{"compound": "Mn substituting for Al or In at the In0.5Al0.5As/InP(001) interface", "system": "1.43×10¹⁴ atoms/cm²", "method": "HSE", "E(In site, bulk InP) − E(main interface site) [eV]": 0.03, "site energy for In-site substitution in the third atomic plane of InP (referenced to the main interfacial site) [eV]": 0.00, "energy with respect to the main interfacial site when replacing indium in the first atomic layer of InP [eV]": -0.01, "E(Al site, bulk In0.5Al0.5As) − E(main interface site) [eV]": -0.04}
{"compound": "ErAs(001)//GaAs(001) interface (As-terminated), Zn_Ga substitutional", "system": "1.56×10¹⁴ atoms/cm²", "method": "HSE", "remark": "an idealized interface; the same calculation in r2SCAN failed its lab check on Si and Ge", "E(Ga site, bulk GaAs) − E(main interface site) [eV]": 0.10, "energy of the Ga-site substitutional defect in the fourth atomic layer on the GaAs side, relative to the primary interface site [eV]": 0.00, "site energy when replacing gallium in the second atomic layer of GaAs, with the main interface site taken as zero [eV]": 0.07}